compound  symmetry  system  theory  remark  result  experimental value
tetragonal Ag2 Ru1 W1  I-4m2  -  GGA-PBEsol  -  calculated band gap 0.00 eV  -
triclinic Mn2 O12 Sc2 Si1  P-1  -  r2SCAN+rVV10  -  shear modulus 12 GPa; Young's modulus 28 GPa  -
orthorhombic Cu1 N6 O12 Pb1 Tl2  Fmmm  -  r2SCAN shifted to the HSE06 gap  -  calculated onset above band gap 0.16 eV; onset of direct absorption at 10 per μm 3.46 eV; direct absorption at 589 nm 0.00 per μm; efficiency of an ideal solar cell 0.5 μm thick by direct absorption 11.4 %  -
Sr3PtGa3Ge2  P-62m  -  r2SCAN meta-GGA  -  permittivity at 633 nm (ε1) -2.0; permittivity at 633 nm (ε2) 26  -
B8 MnO  -  -  r2SCAN+U  -  density 5.34 g/cm³  MnO (Fm-3m): density = 5.39 g/cm³ (single crystal, 298 K)
Au2ZnSn2  P21/m  -  r2SCAN meta-GGA  -  elastic constant (C46) 3.1 GPa  -
In2TeO6  P321  -  r2SCAN meta-GGA  -  hole mass (in the ab plane) 13 m_e; hole mass (along c) 3.7 m_e  -
C9H8O  P21/c  -  r2SCAN+rVV10  -  energy of formation -0.08 eV per atom  -
triclinic Au1 Cu1 O4 Se1  P-1  -  r2SCAN+rVV10  -  largest atomic moment 0.60 μB; magnetisation 0.00 T; lead of parallel spins over the best other order -36 meV per magnetic atom  -
BaSeSO6  R3  +0.8% biaxial strain in the (0001) plane  rVV10  -  lowest optical phonon at the zone centre (negative if imaginary) -26.97 cm⁻¹  -
orthorhombic As4 S9 Sr3  Pna2₁  -  HSE06 hybrid DFT  -  calculated least direct gap 2.45 eV; calculated band gap with spin-orbit coupling 2.11 eV  -
monoclinic C₆H₄Cl₂CuN₂  P2₁/c  -  r2SCAN+rVV10  -  electron density of states mass 3.9 m_e; effective density of conduction states at 300 K 1.9e+20 per cm³; distance to the next conduction band of its spin 0.00 eV; distance to the conduction bottom of the other spin 1.15 eV; hole mass 3.2 m_e; hole density of states mass 3.7 m_e  -
orthorhombic Al1 Nb1 O4  Pbcn  at 600 K  r2SCAN meta-GGA  -  lattice thermal conductivity within one 100 nm grain (a) 3.7 W/(m K); lattice thermal conductivity within one 100 nm grain (b) 2.3 W/(m K); lattice thermal conductivity within one 100 nm grain (c) 3.8 W/(m K)  -
amorphous Bi70Nb14Ta9Ti7 oxide  -  -  r2SCAN+rVV10  a learned potential made the glass; this method failed its lab check; its conductivities tend to be low  Allen-Feldman thermal conductivity (100 K) 0.301 W/(m K); Allen-Feldman thermal conductivity (150 K) 0.399 W/(m K); Allen-Feldman thermal conductivity (200 K) 0.472 W/(m K); Allen-Feldman thermal conductivity (250 K) 0.524 W/(m K); Allen-Feldman thermal conductivity (400 K) 0.606 W/(m K); Allen-Feldman thermal conductivity (500 K) 0.632 W/(m K)  -
monoclinic Co1 Nb1 Ni6  C2/m  -  r2SCAN meta-GGA  -  mean Bader charge (Nb) 1.27 e; mean Bader charge (Co) 0.26 e; mean Bader charge (Ni) -0.25 e  -
rhombohedral Bi1 Ni1 O3  R-3  -  r2SCAN+U  -  bulk modulus 140 GPa  -
orthorhombic Ga1 Sr4 Zn3  Pmm2  -  r2SCAN meta-GGA  -  net moment 0.09 μB per atom  -
β-PbF₂ (111)/hexagonal CdSe (10-10) interface  -  -  r2SCAN+rVV10  -  work of separation 0.630 J/m²; shortest distance across 2.22 Å; interface dipole -0.529 eV  -
hexagonal Ca2 I1 N1 (0001)  P6₃/mmc  terminated by half a plane of I over Ca, from the bulk band edges  r2SCAN meta-GGA  -  surface ionization energy 5.82 eV  -
triclinic C₂₈H₁₆Br₄N₄  P-1  -  r2SCAN+rVV10  -  electrons per atom (filled shells, C 2p) 2.7; band centre from the valence band top (filled shells, C 2p) -4.78 eV; electrons per atom (filled shells, H 1s) 0.7; band centre from the valence band top (filled shells, H 1s) -5.66 eV; electrons per atom (filled shells, N 2p) 3.5; band centre from the valence band top (filled shells, N 2p) -3.75 eV  -
tetragonal Ba1 Hf1 O6 Sc2  P4/mmm  -  r2SCAN meta-GGA  -  mean electron mass 0.65 electron masses  -
orthorhombic Ca3 Mg1 Se2 Te2  Pmm2  -  G0W0 from r2SCAN (with r2SCAN's spin-orbit coupling added)  -  calculated least direct gap by G0W0 with spin-orbit coupling 3.02 eV; calculated excess of the least direct gap over the band gap by G0W0 with spin-orbit coupling 0.00 eV  -
CaMn3Sn4O12  Im-3  -  r2SCAN+U  -  energy above hull 49 meV/atom; density 6.08 g/cm³; formation energy with spin-orbit coupling -2.080 eV/atom  -
Cd2ZnSe3  Imm2  (100) surface  r2SCAN+rVV10  -  surface ionization energy 5.94 eV  -
Bi4Te2O9Br2  P4mm  -  r2SCAN+rVV10  -  energy of formation -1.26 eV per atom  -
hexagonal Au1 Gd1 In1  P-62m  -  r2SCAN meta-GGA  -  shear modulus 35.1 GPa; Young's modulus 93.3 GPa; Poisson ratio 0.33; density 11.2 g/cm³; hydrostatic bulk modulus 90.6 GPa; universal anisotropy index 3.2  -
CaMnO(SeO3)  R-3  -  r2SCAN+U  -  density 3.70 g/cm³; energy above competing phases 85 meV/atom  -
orthorhombic N2 O1 Si2  Cmc2₁  -  HSE06+D3  -  elastic constant C33 331 GPa; elastic constant C44 144 GPa; elastic constant C66 78.5 GPa  -
monoclinic ordered Ga₀.₂Al₀.₈N  P2₁  -  r2SCAN meta-GGA  -  calculated band gap 4.28 eV  -
tetragonal Nb5 Ru1 Ta4  P4/mmm  -  r2SCAN meta-GGA  -  plasma frequency 6.46 eV; rms Fermi velocity 5.23 ×10⁵ m/s; resistivity times mean free path 6.65 ×10⁻¹⁶ Ω m²; lowest plasma frequency 4.21 eV; highest plasma frequency 7.32 eV; resistivity times mean free path along best axis 5.17 ×10⁻¹⁶ Ω m²  -
rhombohedral ordered In₀.₂₅Ga₀.₇₅N  R3m  -  PBEsol0  -  lowest optical phonon at the zone centre (negative if imaginary) 78.85 cm⁻¹  -
orthorhombic C4 Mo3 Ti1  Cmmm  -  LDA (VWN)  -  density of states within about 0.2 eV of the Fermi level 0.500 states/eV per atom  -